Simulation summary

rhombohedral AlPtPdBa (space group No. 160) was studied in DFT (r2SCAN), where its absorption cross section per unit volume of a small sphere in water from 400 to 700 nm equals 24 μm²/μm³ and its absorption cross section per unit volume of a small sphere in water from 700 to 1350 nm equals 5.5 μm²/μm³.
Within DFT (r2SCAN), rhombohedral Hf2CS (space group No. 160) is found to have an absorption cross section per unit volume of a small sphere in water from 400 to 700 nm of 17 μm²/μm³ and an absorption cross section per unit volume of a small sphere in water from 700 to 1350 nm of 5.1 μm²/μm³.
tetragonal SnAu5Ag4 (space group No. 123) was studied in DFT (r2SCAN), where its absorption cross section per unit volume of a small sphere in water from 400 to 700 nm equals 22 μm²/μm³ and its absorption cross section per unit volume of a small sphere in water from 700 to 1350 nm equals 2.2 μm²/μm³.
Sc3PdSn3 (space group C2/m) was studied in DFT (r2SCAN), where its absorption cross section per unit volume of a small sphere in water from 400 to 700 nm equals 16 μm²/μm³ and its absorption cross section per unit volume of a small sphere in water from 700 to 1350 nm equals 6.6 μm²/μm³.
Within DFT (r2SCAN), tetragonal Pd4La2CaSb3 (space group No. 115) is found to have an absorption cross section per unit volume of a small sphere in water from 400 to 700 nm of 17 μm²/μm³ and an absorption cross section per unit volume of a small sphere in water from 700 to 1350 nm of 5.3 μm²/μm³.
hexagonal CuNiSi (space group No. 194) was studied in DFT (r2SCAN), where its absorption cross section per unit volume of a small sphere in water from 400 to 700 nm equals 18 μm²/μm³ and its absorption cross section per unit volume of a small sphere in water from 700 to 1350 nm equals 7.6 μm²/μm³.
cubic RuMoWV (space group No. 216) was studied in DFT (r2SCAN), where its absorption cross section per unit volume of a small sphere in water from 400 to 700 nm equals 7.5 μm²/μm³ and its absorption cross section per unit volume of a small sphere in water from 700 to 1350 nm equals 3.5 μm²/μm³.
Within DFT (r2SCAN), rhombohedral Al8YSr3 (space group No. 160) is found to have an absorption cross section per unit volume of a small sphere in water from 400 to 700 nm of 16 μm²/μm³ and an absorption cross section per unit volume of a small sphere in water from 700 to 1350 nm of 5.7 μm²/μm³.
Within DFT (r2SCAN), trigonal Al2Ti8C3N3 (space group No. 164) is found to have an absorption cross section per unit volume of a small sphere in water from 400 to 700 nm of 15 μm²/μm³ and an absorption cross section per unit volume of a small sphere in water from 700 to 1350 nm of 4.5 μm²/μm³.
Within DFT (r2SCAN), BaPd2Ga3 (space group Cmcm) is found to have an absorption cross section per unit volume of a small sphere in water from 400 to 700 nm of 20 μm²/μm³ and an absorption cross section per unit volume of a small sphere in water from 700 to 1350 nm of 6.0 μm²/μm³.
monoclinic ThNiI (space group No. 12) was studied in r2SCAN+rVV10, where its absorption cross section per unit volume of a small sphere in water from 400 to 700 nm equals 12 μm²/μm³ and its absorption cross section per unit volume of a small sphere in water from 700 to 1350 nm equals 8.1 μm²/μm³.
Within DFT (r2SCAN), orthorhombic AlTi (space group No. 51) is found to have an absorption cross section per unit volume of a small sphere in water from 400 to 700 nm of 13 μm²/μm³ and an absorption cross section per unit volume of a small sphere in water from 700 to 1350 nm of 5.2 μm²/μm³.
Within DFT (r2SCAN), RuB2 (space group Pmmn) is found to have an absorption cross section per unit volume of a small sphere in water from 400 to 700 nm of 13 μm²/μm³ and an absorption cross section per unit volume of a small sphere in water from 700 to 1350 nm of 4.6 μm²/μm³.
Zr4TiSiSb2 (space group I4/mcm) was studied in DFT (r2SCAN), where its absorption cross section per unit volume of a small sphere in water from 400 to 700 nm equals 15 μm²/μm³ and its absorption cross section per unit volume of a small sphere in water from 700 to 1350 nm equals 5.8 μm²/μm³.
Within DFT (r2SCAN), tetragonal ZnRh5Sc2Si2 (space group No. 127) is found to have an absorption cross section per unit volume of a small sphere in water from 400 to 700 nm of 17 μm²/μm³ and an absorption cross section per unit volume of a small sphere in water from 700 to 1350 nm of 4.0 μm²/μm³.
Within DFT (r2SCAN), rhombohedral Ni12SrB6 (space group No. 166) is found to have an absorption cross section per unit volume of a small sphere in water from 400 to 700 nm of 20 μm²/μm³ and an absorption cross section per unit volume of a small sphere in water from 700 to 1350 nm of 5.3 μm²/μm³.